Calculated properties

formula, space group, theory, ΔE relative to the Cm configuration [meV atom⁻¹]
In2AsP, "Pmn21, orthorhombic", PET-OMat-S (machine-learned potential), -0.826